Computed values

Hf2GeSb in P6_3/mmc, #194 | r2SCAN meta-GGA | E_hull: 0.0 meV atom⁻¹ | cohesive energy Ec: 5.49 eV/atom | DOS at EF: 0.52 per eV per atom | γ_bare: 4.92 mJ/(mol K²) | density: 10.41 g/cc | energy of formation including the spin-orbit interaction: -0.704 eV/atom
Pd4VTa in Pmmm, #47 | r2SCAN meta-GGA | E_hull: 29 meV atom⁻¹ | cohesive energy Ec: 5.22 eV/atom | DOS at EF: 0.60 per eV per atom | γ_bare: 8.40 mJ/(mol K²) | density: 12.11 g/cc | energy of formation including the spin-orbit interaction: -0.377 eV/atom
SnGaRu2La2 in Cm, #8 | r2SCAN meta-GGA | E_hull: 36 meV atom⁻¹ | cohesive energy Ec: 5.00 eV/atom | DOS at EF: 0.69 per eV per atom | γ_bare: 9.72 mJ/(mol K²) | density: 8.08 g/cc | energy of formation including the spin-orbit interaction: -0.576 eV/atom
BiPt6Pd5 in Immm, #71 | r2SCAN meta-GGA | E_hull: 53 meV atom⁻¹ | cohesive energy Ec: 4.79 eV/atom | DOS at EF: 1.35 per eV per atom | γ_bare: 38.2 mJ/(mol K²) | density: 16.72 g/cc | energy of formation including the spin-orbit interaction: -0.016 eV/atom
Mg6Rh2Pt in P42/mnm | r2SCAN meta-GGA | E_hull: 62 meV atom⁻¹ | cohesive energy Ec: 3.45 eV/atom | DOS at EF: 0.44 per eV per atom | γ_bare: 9.45 mJ/(mol K²) | density: 5.95 g/cc | energy of formation including the spin-orbit interaction: -0.458 eV/atom
SnCuY2 in Amm2, #38 | r2SCAN meta-GGA | E_hull: 104 meV atom⁻¹ | cohesive energy Ec: 4.40 eV/atom | DOS at EF: 0.52 per eV per atom | γ_bare: 4.88 mJ/(mol K²) | density: 5.96 g/cc | energy of formation including the spin-orbit interaction: -0.548 eV/atom
Ca3Au4Zn4 in Immm | r2SCAN meta-GGA | E_hull: 25 meV atom⁻¹ | cohesive energy Ec: 2.94 eV/atom | DOS at EF: 0.41 per eV per atom | γ_bare: 10.6 mJ/(mol K²) | density: 8.36 g/cc | energy of formation including the spin-orbit interaction: -0.607 eV/atom
Mn8Mo3Nb in P3m1, #156 | r2SCAN meta-GGA | E_hull: 86 meV atom⁻¹ | cohesive energy Ec: 4.04 eV/atom | DOS at EF: 0.53 per eV per atom | γ_bare: 15.1 mJ/(mol K²) | density: 8.16 g/cc